According to PBE, Sr2SnBiP2 (P4mm, no. 99) has a cell volume V (6 atoms) of 180.0 Å³.

At the PET-MAD-S 1.6 (machine-learned potential) level, LuScN2 (R3m, no. 160) shows a cell volume V (hexagonal axes) of 583.5 Å³ and a number of formula units Z of 12.

At the r²SCAN level, WC-type zirconium monosulfide (P-6m2, no. 187) shows a cell volume V of 35.80 Å³, a number of formula units Z of 1 and a volume per atom of 17.90 Å³.

At the PET-MAD-S 1.6 (machine-learned potential) level, La2VMoN4 (P-6m2, no. 187) shows a cell volume V (8 atoms) of 99.75 Å³.

According to HISS, Sn2PbS2I2 (C2/m, no. 12) has a cell volume V (14 atoms) of 500.8 Å³.

According to r2SCAN+rVV10, AgGaGeSe4 (I-4, no. 82) has a cell volume V of 355.3 Å³, a number of atoms in the cell of 14 and a volume per atom of 25.38 Å³.

According to HSEsol+SOC, La4Mg3Ga (R-3m) has a cell volume V (hexagonal axes) of 699.3 Å³, a number of atoms in the cell of 24 and a volume per atom of 29.14 Å³.

According to r2SCAN+rVV10, yellow-phase RbSnI3 (Pnma) has a cell volume V (Z = 4) of 825.2 Å³.

At the MACE-MPA-0 (machine-learned potential) level, BaCu2Se2 (I4/mmm) shows a cell volume V (10 atoms) of 223.6 Å³.

According to r2SCAN+rVV10, MgMnTa2Se6 (P1, no. 1) has a cell volume V (Z = 6) of 1316 Å³ and a volume per atom of 21.93 Å³.

At the r²SCAN level, Ca2InO(OH)3 (P-3m1, no. 164) shows a cell volume V (20 atoms) of 250.2 Å³.

At the r²SCAN level, NbCoPtAl (F-43m, no. 216) shows a cell volume V (Z = 4) of 237.0 Å³.

At the r2SCAN+D3(BJ)-ATM level, Sc2TeS (R3m, no. 160) shows a cell volume V (hexagonal axes) of 249.6 Å³ and a number of formula units Z of 3.

According to PET-OMat-S (machine-learned potential), aluminum telluride (C2/c, no. 15) has a cell volume V of 561.7 Å³ and a number of atoms in the cell of 20.

According to LDA, AsB3O6 (C2, no. 5) has a cell volume V of 205.5 Å³, a number of atoms in the cell of 20 and a volume per atom of 10.27 Å³.

At the HSE06 level, TaNbN2 (Pmma, no. 51) shows a cell volume V of 83.77 Å³ and a number of formula units Z of 2.